Crystal	Space group	System	Theory	Remark	Result	experiment
BaCuScTeSe2	Cmcm	holes	r²SCAN+SOC	The undoped crystal's own electrons and holes change the coefficient by 10 μV/K or more up to 10¹⁸ per cm³ at 600 K and up to 10¹⁹ at 900 K, and the second set's often at heavier doping and lower temperature too. Those values hang on the gap, and on giving electrons and holes the same relaxation time. r2SCAN usually makes a gap too narrow. HSE06 gives these bands a gap of 0.93 eV	thermoelectric power (TEP) at 300 K with doping of 1e+18 per cubic centimetre 416 μV K⁻¹; thermoelectric power (TEP) at 300 K with doping of 1e+19 per cubic centimetre 227 μV K⁻¹; thermoelectric power (TEP) at 300 K with doping of 1e+20 per cubic centimetre 87 μV K⁻¹; thermoelectric power (TEP) at 300 K with doping of 1e+21 per cubic centimetre 29 μV K⁻¹	-
Ca$_2$SiO$_4$	C2/c	-	r2SCAN	-	energy above hull (E$_{hull}$) 57 meV per atom; E$_{coh}$ 6.16 eV per atom; theoretical density 3.15 g/cc	Ca2SiO4 (phase not stated): density = 2.97 g/cm³ (293 K, approximate)
Al$_4$PtSi	P4/mmm	neutral point defect $\mathrm{V_{Pt}}$, supercell of 24 atoms	r²SCAN+rVV10	-	near-Fermi-level density of states (DOS, window half-width ≈ 0.4 eV) 0.335 states/eV per atom	-
spinel MgY$_2$Se$_4$	-	-	r²SCAN+rVV10 and r²SCAN	-	effective LO phonon energy ħω_LO 31 meV	-
RhIrTa	P6$_3$/mmc	neutral point defect $\mathrm{Ir_{Ta}}$, pure-element reservoirs, 36-atom supercell	N12	doubtful: it includes the strain energy of another functional's geometry	energy of formation 2.7 eV	-
Au$_3$Fe	P4/mmm	-	r2SCAN	-	real part ε$_1$ of the complex permittivity for 633 nm light -16; optical dielectric constant (imaginary part, 633 nm) 17	-
HfMn2Cu2Zn	Imm2	-	LDA	doubtful: it includes the strain energy of another functional's geometry	formation energy 0.0 eV per atom	-
amorphous Bi21Si10Te69 oxide	-	-	r²SCAN+rVV10	a learned potential made the glass	mass per unit volume 5.93 g/cc	-
ZrHfS$_3$Te	P3m1	+1.5% equibiaxial strain in (0001), other strain components zero	r²SCAN+D3(BJ)	-	near-Fermi-level density of states (DOS, window half-width ≈ 0.2 eV) 0.170 states/eV per atom; energy relative to the unstrained structure 4.932 meV per atom; half-trace of the in-plane stress tensor (compression negative) 2.128 GPa	-
Cd$_3$Cs$_2$Te$_4$	Ibam	r2SCAN+rVV10 optimized structure	G0W0@r²SCAN	-	calculated minimum direct band gap 2.98 eV	band gap = 2.45 eV (direct)
CdPbCaF$_6$	P4/nmm	-	r²SCAN+rVV10	-	theoretical density 6.11 g/cc; energy relative to the most stable decomposition products 26 meV per atom; E$_{coh}$ 4.44 eV per atom	-
RuMnNdSrO$_6$	P2$_1$	-	r²SCAN+U	-	theoretical density 6.64 g/cc; energy relative to the most stable decomposition products 15 meV per atom; electronic DOS g(E$_F$) 0.02 per eV per atom	-
SnBa$_2$Te$_2$F$_2$	P-4m2	-	r²SCAN+rVV10	-	average electron effective mass 1.20 m_e	-
Rb<sub>2</sub>LiSn<sub>4</sub>	P-1, No. 2	-	r2SCAN	-	average Bader volume per Rb atom 33.6 Å³; average Bader volume per Li atom 4.5 Å³; average Bader volume per Sn atom 45.7 Å³	-
MgNiPt2O6	Cmmm	-	r²SCAN+U	-	magnitude of the Ni quadrupole coupling constant 70.6 MHz; max. NQR freq. (Ni) 35.3 MHz	-
ReNaO$_4$	I4$_1$/a	-	r2SCAN	-	average Bader volume per Na atom 8.8 Å³; average Bader volume per Re atom 10.4 Å³; average Bader volume per O atom 15.9 Å³	-